1. FeTi2VO7 (Cc): r2SCAN+U volume of the conventional unit cell (Z = 4) 481.8 Å³